Task: estimate the r2SCAN result for cubic HfMoNb2 [F-43m, cubic].
Answer: bulk modulus B0 172 GPa

Task: estimate the r2SCAN result for SrTiO3 [R-3].
Answer: bulk modulus B0 129 GPa
Experimentally, SrTiO3 (cubic perovskite, Pm-3m) has a bulk modulus of 174 GPa (adiabatic).

Q: What does PET-OMAD-S (machine-learned potential) give for Na3BiSe4 [Cmmm]?
A: The bulk modulus B0 is 29 GPa.

Q: What does r2SCAN give for cubic AuBiNi [F-43m, cubic]?
A: The bulk modulus B0 is 107 GPa.

Task: estimate the PET-OMAD-S (machine-learned potential) result for tetragonal CuPdZr2 [P4/mmm, tetragonal].
Answer: bulk modulus B0 127 GPa

Task: estimate the r2SCAN+rVV10 result for monoclinic Ba3In2P4 [C2/c, monoclinic].
Answer: bulk modulus B0 46 GPa

Task: estimate the r2SCAN result for tetragonal CuIn4Pt [P4/mmm, tetragonal].
Answer: bulk modulus B0 86 GPa

Task: estimate the r2SCAN result for hexagonal Al3FeNb2 [P63/mmc, hexagonal].
Answer: bulk modulus B0 158 GPa

Q: What does r2SCAN+rVV10 give for monoclinic CrSe6V2 [C2/m, monoclinic]?
A: The bulk modulus B0 is 38 GPa.

Q: What does r2SCAN+U give for triclinic H4Mn7O24P6 [P-1, triclinic]?
A: The bulk modulus B0 is 97 GPa.

Q: What does r2SCAN give for tetragonal Al4GaZn4 [I4/mmm, tetragonal]?
A: The bulk modulus B0 is 85 GPa.

Task: estimate the r2SCAN result for Nb12Sn3Sb [Pmmm].
Answer: bulk modulus B0 173 GPa